First-principles data

When MgMn2I6 (P-31m) is calculated with r2SCAN+U+rVV10, the rigidity modulus is 11 GPa and the elastic modulus (E) is 27 GPa.
When KFe(HPO3)2 (P63mc) is calculated with r2SCAN+U, the rigidity modulus is 30.7 GPa, the elastic modulus (E) is 77.8 GPa, the Poisson's ratio (μ) is 0.27, the ρ is 2.81 g cm⁻³, the bulk modulus B is 42.2 GPa and the elastic anisotropy index Aᵁ is 3.6.
We ran DFT-r2SCAN on Ti2FeCoSb2 (P-4m2) and found that its rigidity modulus is 74.2 GPa, its elastic modulus (E) is 187 GPa, its Poisson's ratio (μ) is 0.26, its ρ is 7.28 g cm⁻³, its bulk modulus B is 129 GPa and its elastic anisotropy index Aᵁ is 0.03.
When Sr2Ca3Ga2 (C2/m) is calculated with DFT-r2SCAN, the rigidity modulus is 12.7 GPa, the elastic modulus (E) is 32.0 GPa, the Poisson's ratio (μ) is 0.26, the ρ is 2.89 g cm⁻³, the bulk modulus B is 22.5 GPa and the elastic anisotropy index Aᵁ is 1.2.
When La9AlGe3S21 (R3) is calculated with DFT-r2SCAN, the rigidity modulus is 30.7 GPa, the elastic modulus (E) is 79.4 GPa, the Poisson's ratio (μ) is 0.29, the ρ is 4.42 g cm⁻³, the bulk modulus B is 63.1 GPa and the elastic anisotropy index Aᵁ is 0.21.
We ran DFT-r2SCAN on Pd3Pt2Al (Cmmm) and found that its rigidity modulus is 64.9 GPa, its elastic modulus (E) is 177 GPa, its Poisson's ratio (μ) is 0.36, its ρ is 13.9 g cm⁻³, its bulk modulus B is 212 GPa and its elastic anisotropy index Aᵁ is 0.94.
We ran DFT-r2SCAN on Sc3ZrN4 (Cmmm) and found that its rigidity modulus is 175 GPa, its elastic modulus (E) is 417 GPa, its Poisson's ratio (μ) is 0.19, its ρ is 5.08 g cm⁻³, its bulk modulus B is 226 GPa and its elastic anisotropy index Aᵁ is 0.00.
We ran r2SCAN+U+rVV10 on MnFeIn2O6 (Pnma) and found that its rigidity modulus is 74 GPa and its elastic modulus (E) is 197 GPa.